r2SCAN+rVV10 gives monoclinic NiTlS (#14) an energy above the convex hull of 52 meV/atom, a crystal binding energy relative to isolated atoms of 3.80 eV/atom, a density of states at the Fermi energy of 0.05 per eV per atom, a bare linear specific-heat coefficient γb of 0.36 mJ/(mol K²), a theoretical density of 7.95 g cm⁻³ and a formation enthalpy with spin-orbit coupling of -0.316 eV/atom. r²SCAN predicts that tetragonal Be2GeSiAs4 (#82) has a constant-volume heat capacity at 50 K of 34.4 J/(mol K), a constant-volume heat capacity at 100 K of 82.4 J/(mol K), a constant-volume heat capacity at 200 K of 140.0 J/(mol K), a constant-volume heat capacity at 298 K of 166.4 J/(mol K), a constant-volume heat capacity at 600 K of 189.6 J/(mol K) and a constant-volume heat capacity at 1000 K of 196.0 J/(mol K). r²SCAN gives hexagonal Co12Ca2As7 (#174) an energy above the convex hull of 44 meV/atom, a crystal binding energy relative to isolated atoms of 4.16 eV/atom, a density of states at the Fermi energy of 0.26 per eV per atom, a bare linear specific-heat coefficient γb of 12.8 mJ/(mol K²) and a theoretical density of 7.79 g cm⁻³. r²SCAN gives tetragonal SnRh12Ti3 (#123) an energy above the convex hull of 2 meV/atom, a crystal binding energy relative to isolated atoms of 5.74 eV/atom, a density of states at the Fermi energy of 0.84 per eV per atom, a bare linear specific-heat coefficient γb of 31.8 mJ/(mol K²), a theoretical density of 10.91 g cm⁻³ and a formation enthalpy with spin-orbit coupling of -0.573 eV/atom. r2SCAN+rVV10 gives cubic Mn5CuTe8 (#216) an energy above the convex hull of 27 meV/atom, a crystal binding energy relative to isolated atoms of 3.37 eV/atom, a density of states at the Fermi energy of 0.36 per eV per atom, a bare linear specific-heat coefficient γb of 11.8 mJ/(mol K²), a theoretical density of 6.06 g cm⁻³ and a formation enthalpy with spin-orbit coupling of -0.407 eV/atom. r2SCAN+rVV10 gives hexagonal MnRa3N3 (#176) a crystal binding energy relative to isolated atoms of 4.00 eV/atom, a density of states at the Fermi energy of 0.27 per eV per atom, a bare linear specific-heat coefficient γb of 4.48 mJ/(mol K²), a theoretical density of 7.57 g cm⁻³ and a formation enthalpy with spin-orbit coupling of -0.734 eV/atom. PBEsol+DMFT gives tetragonal Zr2TiMgC (#123) a γ of 8.265 mJ/(mol K²). r2SCAN+rVV10 predicts that CuIn5Se8 (P-42m) has a constant-volume heat capacity at 50 K of 144 J/(mol K), a constant-volume heat capacity at 100 K of 252 J/(mol K), a constant-volume heat capacity at 200 K of 318 J/(mol K), a constant-volume heat capacity at 298 K of 335 J/(mol K), a constant-volume heat capacity at 600 K of 346 J/(mol K) and a constant-volume heat capacity at 1000 K of 347 J/(mol K). PBEsol+DMFT gives tetragonal CuNi2Co (#123) a γ of 80.16 mJ/(mol K²). r²SCAN gives fluorite CaF2 a vibrational entropy S_vib at T = 50 K of 2.4 J/(mol K), a vibrational entropy S_vib at T = 100 K of 13.5 J/(mol K), a vibrational entropy S_vib at T = 200 K of 43.5 J/(mol K), a vibrational entropy S_vib at T = 298 K of 67.8 J/(mol K), a vibrational entropy S_vib at T = 600 K of 116.4 J/(mol K) and a vibrational entropy S_vib at T = 1000 K of 153.9 J/(mol K). When CaF2 (Fm-3m) is measured, the standard entropy is 68.9 J/(mol K) (fluorite, 298.15 K). r2SCAN+rVV10, harmonic, at constant volume gives orthorhombic BeZn2O3 (#36) a harmonic heat capacity at 298 K by r2SCAN of 105.0 J/(mol K). r²SCAN predicts that orthorhombic AgCu10Ca (#47) has an energy above the convex hull of 71 meV/atom, a crystal binding energy relative to isolated atoms of 3.65 eV/atom, a density of states at the Fermi energy of 0.29 per eV per atom, a bare linear specific-heat coefficient γb of 8.0 mJ/(mol K²) and a theoretical density of 7.73 g cm⁻³. r²SCAN gives orthorhombic Sc3SbP (#59) an energy above the convex hull of 62 meV/atom, a crystal binding energy relative to isolated atoms of 4.78 eV/atom, a density of states at the Fermi energy of 0.55 per eV per atom, a bare linear specific-heat coefficient γb of 6.55 mJ/(mol K²), a theoretical density of 4.37 g cm⁻³ and a formation enthalpy with spin-orbit coupling of -1.180 eV/atom. GGA-PBEsol predicts that rhombohedral ZrSrN2 (#166) has a lowest Γ-point phonon frequency excluding acoustic modes (imaginary reported as negative) of 101.6 cm^-1, an isotropically averaged linear thermal expansion coefficient (TEC) at 300 K of 10.25 ppm/°C, a basal-plane linear expansion coefficient α⊥ at 300 K of 10.98 ppm/°C, a c-axis coefficient of thermal expansion (CTE) at 300 K of 8.776 ppm/°C, a Grüneisen coefficient at a temperature of 300 K of 2.084 and a Cp (300 K) of 84.20 J/(mol K). r²SCAN gives tetragonal WY2O6 (#136) a constant-volume heat capacity at 50 K of 28.8 J/(mol K), a constant-volume heat capacity at 100 K of 74.7 J/(mol K), a constant-volume heat capacity at 200 K of 139.5 J/(mol K), a constant-volume heat capacity at 298 K of 173.7 J/(mol K), a constant-volume heat capacity at 600 K of 208.8 J/(mol K) and a constant-volume heat capacity at 1000 K of 218.7 J/(mol K). r²SCAN predicts that orthorhombic GaIr2MgSr2 (#72) has an energy above the convex hull of 51 meV/atom, a crystal binding energy relative to isolated atoms of 4.15 eV/atom, a density of states at the Fermi energy of 0.25 per eV per atom, a bare linear specific-heat coefficient γb of 3.60 mJ/(mol K²), a theoretical density of 7.85 g cm⁻³ and a formation enthalpy with spin-orbit coupling of -0.391 eV/atom.